Simulation summary

formula  space group  case  functional  remark  result  measured
orthorhombic NaSiPS  I2_12_12_1  -  hybrid DFT (HSE06)  -  calculated least direct gap 2.60 eV  -
tetragonal RbLiSe  P4/nmm  H(i)  r2SCAN+rVV10, against HSE06's band edges  -  defect's deepest level, from the nearer band edge 1.48 eV; defect's donor level, below the conduction-band bottom 1.48 eV; interstitial hydrogen's acceptor level above the valence-band top 1.89 eV  -
hcp Cd  -  -  PET-OMat-S (machine-learned potential)  without LO-TO splitting  highest zone-center phonon frequency 102 cm⁻¹  -
Ni2CoSi  F-43m  -  DFT (r2SCAN)  -  volume 10.6 Å³ per atom  -
orthorhombic PbCdOF2  Cmcm  -  hybrid DFT (HSE06)  -  calculated least direct gap 3.17 eV  -
cubic C  Fd-3m  (001) plane strained biaxially by +2%, remaining dimensions unchanged  HSE06@PBE  -  calculated smallest direct gap 6.452 eV  unstrained C (diamond, Fd-3m): smallest direct gap 7.3 eV
cubic Au2InSn3  Pn-3m  -  DFT (r2SCAN)  -  net magnetic moment 0.00 μB per atom  -
cubic LiZrIrSn  F-43m  -  DFT (r2SCAN)  -  density 10.09 g/cm³; cohesive energy 5.26 eV/atom  -
rhombohedral Bi3Se4  R-3m  -  r2SCAN+rVV10  -  net magnetic moment 0.00 μB per atom  -
hexagonal close-packed Ca  -  starting from the Cmcm structure  DFT (PBEsol)  -  resistivity at 300 K 8.8 μΩ cm  Ca (Fm-3m): resistivity 3.36 μΩ cm (293 K)
trigonal Ca3Bi2  P-3m1  -  DFT (PBE)  doubtful: it relaxed to a cell whose proportions differ from the given one's by over 8%  volume 36.1 Å³ per atom  -
trigonal ZrHf2C3  P-3m1  with the lattice vectors of ZrTa2C3  DFT (PBE)  -  density of states within about 0.2 eV of the Fermi level 0.138 states/eV per atom  -
orthorhombic InGaBAs3  Imm2  -  PET-OMat-S (machine-learned potential)  -  shear modulus (Hill average) 38.54 GPa; Young's modulus (Hill average) 97.72 GPa; Poisson's ratio (Hill average) 0.268; Vickers hardness (empirical estimate) 5.820 GPa; longitudinal speed of sound in a polycrystal 4.781 km/s; transverse speed of sound in a polycrystal 2.693 km/s  -
orthorhombic TaZnAl  Imma  -  DFT (PBE)  -  formation energy -0.25 eV per atom  -
cubic LiAgBe4  F-43m  -  DFT (r2SCAN)  -  bulk modulus 103 GPa  -
hexagonal ZrN  P6_3/mmc  -  PET-OMat-S (machine-learned potential)  without LO-TO splitting  highest zone-center phonon frequency 617 cm⁻¹  -